Calculated properties

crystal & space group & measured & theory & Cv(50 K) [J/(mol K)] & Cv(100 K) [J/(mol K)] & Cv(200 K) [J/(mol K)] & Cv(298 K) [J/(mol K)] & Cv(600 K) [J/(mol K)] & Cv(1000 K) [J/(mol K)] \\
\hline
Hf3GeO8 & I-42m & - & r2SCAN meta-GGA & 34 & 89 & 172 & 220 & 274 & 289 \\
copper diphosphide (CuP₂) & No. 14 & heat capacity = 71.1 J/(mol K) (298.15 K) & r2SCAN meta-GGA & 13.5 & 32.7 & 54.9 & 64.2 & 72.0 & 73.8 \\
GdVO₃ & No. 62 & heat capacity = 98.4 J/(mol K) (298 K) & r2SCAN+U & 14.0 & 37.5 & 77.0 & 97.5 & 116.5 & 121.5 \\
BeGeSb₂ & No. 122 & - & r2SCAN+rVV10 & 29.6 & 54.4 & 78.0 & 87.6 & 96.4 & 98.4 \\
C₃F₄ & No. 60 & - & r2SCAN+rVV10 & 32.2 & 56.7 & 85.4 & 105.7 & 142.1 & 159.6 \\
Y₂NiRuO₆ & No. 14 & - & r2SCAN+U & 24 & 77 & 156 & 196 & 234 & 243 \\
BaMnB₂O₅ & No. 14 & - & r2SCAN+U & 29.7 & 72.0 & 118.8 & 146.7 & 190.8 & 209.7 \\
γ-BiBO (BiB3O6) & - & BiB3O6 (C2): heat capacity = 169 J/(mol K) (323 K) & r2SCAN meta-GGA & 19 & 44 & 93 & 135 & 203 & 230 \\
BaMoO₃(SeO₃) & No. 14 & - & r2SCAN meta-GGA & 44.1 & 88.2 & 141.3 & 170.1 & 206.1 & 216.9 \\
CrIrF₆ & No. 148 & - & r2SCAN+U & 23.2 & 66.4 & 128.0 & 158.4 & 187.2 & 195.2 \\
SrSnSiO₅ & No. 15 & - & r2SCAN meta-GGA & 22.4 & 59.2 & 111.2 & 142.4 & 179.2 & 192.0 \\
AuIrS₂ & No. 194 & - & r2SCAN meta-GGA & 25.6 & 47.2 & 75.2 & 86.8 & 96.0 & 98.4 \\
Ru₂Si & No. 62 & - & r2SCAN meta-GGA & 11.7 & 35.7 & 59.4 & 66.9 & 72.6 & 74.1 \\
C₆H₁₅BrN₃NaO₃ & No. 159 & - & r2SCAN+rVV10 & 52 & 113 & 200 & 273 & 438 & 548 \\
ZrPtAl & No. 189 & - & r2SCAN meta-GGA & 21.6 & 45.6 & 64.2 & 69.6 & 73.5 & 74.4 \\
magnesium dititanate (MgTi₂O₅) & No. 15 & MgTi2O5 (Cmcm): heat capacity = 146.86 J/(mol K) (298 K, low-temperature calorimetry) & r2SCAN meta-GGA & 9.6 & 44.0 & 109.6 & 145.6 & 183.2 & 192.8 \\